Calculated properties

According to PET-OMat-S (machine-learned potential), Heusler Co2MnGa [Fm-3m, No. 225] has a unit cell volume of 184.3 Å³, a number of formula units Z of 4 and a volume per atom of 11.52 Å³.
According to optB88-vdW, TaP [P-6m2] has a unit-cell volume of 32.05 Å³ and a number of atoms in the cell of 2.
At the r²SCAN level, La5Sn3N [C2/m, No. 12] shows a conventional cell volume of 1069 Å³ and a number of atoms in the cell of 36.
At the r²SCAN level, Ru3Pt2Ni [P3m1, No. 156] shows a cell volume V of 82.28 Å³ and a number of atoms in the cell of 6.
According to r²SCAN, Mg3NF3 [Pm-3m] has a unit cell volume of 74.41 Å³, a number of formula units Z of 1 and a volume per atom of 10.63 Å³.
According to PET-OMAD-S+D3(BJ) (machine-learned potential), InAl4GaTe3Se3 [Cm, No. 8] has a conventional cell volume of 632.7 Å³, a number of formula units Z of 2 and a volume per atom of 26.36 Å³.
At the r2SCAN+rVV10 level, BaBiTeS2 [P2_1/c, No. 14] shows a volume of the conventional unit cell of 610.4 Å³ and a number of atoms in the cell of 20.
According to r²SCAN, Y4RuAg3 [P4/mmm, No. 123] has a volume of the unit cell (8 atoms) of 181.4 Å³ and a volume per atom of 22.68 Å³.
According to r²SCAN, RhPd7 [Fm-3m, No. 225] has a cell volume V (32 atoms) of 476.0 Å³.
At the PET-MAD-S 1.6 (machine-learned potential) level, Au2Mg3 [R-3m, No. 166] shows a unit cell volume (hexagonal axes, 15 atoms) of 294.4 Å³.
At the r²SCAN level, Y4NiRh3 [Pmmm, No. 47] shows a unit-cell volume of 158.1 Å³ and a number of formula units Z of 1.
According to r²SCAN, cubic perovskite cesium tin fluoride has a unit cell volume of 106.1 Å³ and a number of atoms in the cell of 5.
According to r²SCAN, Ca6MnCu22 [Fm-3m, No. 225] has a volume of the unit cell (Z = 4) of 1808 Å³ and a volume per atom of 15.59 Å³.
According to r2SCAN+D4, Tm3N2 [P-3m1, No. 164] has a cell volume V of 84.45 Å³ and a number of formula units Z of 1.
At the LDA level, VCr [Pm-3m] shows a cell volume V (Z = 1) of 23.14 Å³.
At the r2SCAN+rVV10 level, InTaS2 [P-6m2, No. 187] shows a unit cell volume of 79.96 Å³ and a number of formula units Z of 1.
According to r²SCAN, Pb2GeSi5 [P3m1, No. 156] has a volume of the conventional unit cell of 199.0 Å³ and a number of formula units Z of 1.
At the rVV10 level, SnPbSSe [Pmc2_1, No. 26] shows a cell volume V (8 atoms) of 223.8 Å³ and a volume per atom of 27.97 Å³.
At the PBE+U level, Rb2CuMnF6 [Fm-3m, No. 225] shows a volume of the unit cell of 601.2 Å³, a number of formula units Z of 4 and a volume per atom of 15.03 Å³.
At the PET-OMAD-S (machine-learned potential) level, Sr3CaMg2 [P4/mmm, No. 123] shows a volume of the conventional unit cell of 233.4 Å³ and a number of formula units Z of 1.
According to r²SCAN, Hf2BN [R-3m, No. 166] has a conventional cell volume (hexagonal axes) of 593.8 Å³ and a number of atoms in the cell of 48.
At the HSE level, HgZn2Te3 [Cc] shows a unit cell volume of 742.3 Å³ and a number of formula units Z of 4.
According to PET-OMat-S (machine-learned potential), Co2Pt2NiAl [P4mm, No. 99] has a unit cell volume (6 atoms) of 77.06 Å³ and a volume per atom of 12.84 Å³.
At the r²SCAN level, TiRhCoGa [F-43m, No. 216] (remark: not the ground state) shows a cell volume of 213.0 Å³, a number of atoms in the cell of 16 and a volume per atom of 13.31 Å³.